## Ca5Pd2Bi in I4/mcm
r2SCAN results
absorption cross section per particle volume (C_abs/V) for a small sphere immersed in water, 400 to 700 nm: 23 μm²/μm³
absorption cross section per particle volume (C_abs/V) for a small sphere immersed in water, 700 to 1350 nm: 11 μm²/μm³

## tetragonal Sr2Ag3AlGe4 in P-4m2
r2SCAN results
absorption cross section per particle volume (C_abs/V) for a small sphere immersed in water, 400 to 700 nm: 16 μm²/μm³
absorption cross section per particle volume (C_abs/V) for a small sphere immersed in water, 700 to 1350 nm: 7.0 μm²/μm³

## orthorhombic BaAg3Ga in Fmm2
r2SCAN results
absorption cross section per particle volume (C_abs/V) for a small sphere immersed in water, 400 to 700 nm: 27 μm²/μm³
absorption cross section per particle volume (C_abs/V) for a small sphere immersed in water, 700 to 1350 nm: 5.0 μm²/μm³

## orthorhombic Ti3Rh4Ga in Pmma
r2SCAN results
absorption cross section per particle volume (C_abs/V) for a small sphere immersed in water, 400 to 700 nm: 9.3 μm²/μm³
absorption cross section per particle volume (C_abs/V) for a small sphere immersed in water, 700 to 1350 nm: 5.5 μm²/μm³

## Fe12NiGe3 in Pm-3m
r2SCAN results
absorption cross section per particle volume (C_abs/V) for a small sphere immersed in water, 400 to 700 nm: 16 μm²/μm³
absorption cross section per particle volume (C_abs/V) for a small sphere immersed in water, 700 to 1350 nm: 6.3 μm²/μm³

## monoclinic Sr2ZnGe2 in C2/m
r2SCAN results
absorption cross section per particle volume (C_abs/V) for a small sphere immersed in water, 400 to 700 nm: 9.8 μm²/μm³
absorption cross section per particle volume (C_abs/V) for a small sphere immersed in water, 700 to 1350 nm: 3.1 μm²/μm³

## rhombohedral Ca3Pd2Zn7 in R-3m
r2SCAN results
absorption cross section per particle volume (C_abs/V) for a small sphere immersed in water, 400 to 700 nm: 29 μm²/μm³
absorption cross section per particle volume (C_abs/V) for a small sphere immersed in water, 700 to 1350 nm: 3.2 μm²/μm³

## hexagonal LaNi2Si in P63/mmc
r2SCAN results
absorption cross section per particle volume (C_abs/V) for a small sphere immersed in water, 400 to 700 nm: 20 μm²/μm³
absorption cross section per particle volume (C_abs/V) for a small sphere immersed in water, 700 to 1350 nm: 6.5 μm²/μm³

## tetragonal Sc2Ir5GeSi2 in P4/mbm
r2SCAN results
absorption cross section per particle volume (C_abs/V) for a small sphere immersed in water, 400 to 700 nm: 13 μm²/μm³
absorption cross section per particle volume (C_abs/V) for a small sphere immersed in water, 700 to 1350 nm: 3.3 μm²/μm³

## tetragonal Cu4Ag in P4/nmm
r2SCAN results
absorption cross section per particle volume (C_abs/V) for a small sphere immersed in water, 400 to 700 nm: 29 μm²/μm³
absorption cross section per particle volume (C_abs/V) for a small sphere immersed in water, 700 to 1350 nm: 1.1 μm²/μm³

## orthorhombic Ti5B6 in Cmmm
r2SCAN results
absorption cross section per particle volume (C_abs/V) for a small sphere immersed in water, 400 to 700 nm: 12 μm²/μm³
absorption cross section per particle volume (C_abs/V) for a small sphere immersed in water, 700 to 1350 nm: 6.6 μm²/μm³

## tetragonal Sc5ZrIr4 in P4/mmm
r2SCAN results
absorption cross section per particle volume (C_abs/V) for a small sphere immersed in water, 400 to 700 nm: 22 μm²/μm³
absorption cross section per particle volume (C_abs/V) for a small sphere immersed in water, 700 to 1350 nm: 4.1 μm²/μm³

## Zr3Ni8Zn in R3m
r2SCAN results
absorption cross section per particle volume (C_abs/V) for a small sphere immersed in water, 400 to 700 nm: 14 μm²/μm³
absorption cross section per particle volume (C_abs/V) for a small sphere immersed in water, 700 to 1350 nm: 3.2 μm²/μm³

## tetragonal La2Rh3ZnSn4 in P-4m2
r2SCAN results
absorption cross section per particle volume (C_abs/V) for a small sphere immersed in water, 400 to 700 nm: 22 μm²/μm³
absorption cross section per particle volume (C_abs/V) for a small sphere immersed in water, 700 to 1350 nm: 7.0 μm²/μm³

## Sc3Cu2Zn9 in Immm
r2SCAN results
absorption cross section per particle volume (C_abs/V) for a small sphere immersed in water, 400 to 700 nm: 23 μm²/μm³
absorption cross section per particle volume (C_abs/V) for a small sphere immersed in water, 700 to 1350 nm: 3.9 μm²/μm³

## tetragonal SrCaIr2Si2 in P4mm
r2SCAN results
absorption cross section per particle volume (C_abs/V) for a small sphere immersed in water, 400 to 700 nm: 22 μm²/μm³
absorption cross section per particle volume (C_abs/V) for a small sphere immersed in water, 700 to 1350 nm: 8.1 μm²/μm³

## PdTe2 in Pa-3
r2SCAN results
absorption cross section per particle volume (C_abs/V) for a small sphere immersed in water, 400 to 700 nm: 18 μm²/μm³
absorption cross section per particle volume (C_abs/V) for a small sphere immersed in water, 700 to 1350 nm: 5.2 μm²/μm³

## rhombohedral KZrS2 in R-3m
r2SCAN results
absorption cross section per particle volume (C_abs/V) for a small sphere immersed in water, 400 to 700 nm: 5.5 μm²/μm³
absorption cross section per particle volume (C_abs/V) for a small sphere immersed in water, 700 to 1350 nm: 23 μm²/μm³

## ScSnO2 in R-3m
r2SCAN results
absorption cross section per particle volume (C_abs/V) for a small sphere immersed in water, 400 to 700 nm: 53 μm²/μm³
absorption cross section per particle volume (C_abs/V) for a small sphere immersed in water, 700 to 1350 nm: 0.81 μm²/μm³

## VFeCoSi in F-43m
r2SCAN results
absorption cross section per particle volume (C_abs/V) for a small sphere immersed in water, 400 to 700 nm: 5.7 μm²/μm³
absorption cross section per particle volume (C_abs/V) for a small sphere immersed in water, 700 to 1350 nm: 2.3 μm²/μm³

## cubic MgNiPdAl in F-43m
r2SCAN results
absorption cross section per particle volume (C_abs/V) for a small sphere immersed in water, 400 to 700 nm: 26 μm²/μm³
absorption cross section per particle volume (C_abs/V) for a small sphere immersed in water, 700 to 1350 nm: 5.9 μm²/μm³

## hexagonal ThAgSn in P63/mmc
r2SCAN results
absorption cross section per particle volume (C_abs/V) for a small sphere immersed in water, 400 to 700 nm: 15 μm²/μm³
absorption cross section per particle volume (C_abs/V) for a small sphere immersed in water, 700 to 1350 nm: 4.6 μm²/μm³

## Cu8Zn2Al in C2/m
r2SCAN results
absorption cross section per particle volume (C_abs/V) for a small sphere immersed in water, 400 to 700 nm: 27 μm²/μm³
absorption cross section per particle volume (C_abs/V) for a small sphere immersed in water, 700 to 1350 nm: 0.72 μm²/μm³

## tetragonal Li5Au2Tl in I4/mmm
r2SCAN results
absorption cross section per particle volume (C_abs/V) for a small sphere immersed in water, 400 to 700 nm: 15 μm²/μm³
absorption cross section per particle volume (C_abs/V) for a small sphere immersed in water, 700 to 1350 nm: 2.8 μm²/μm³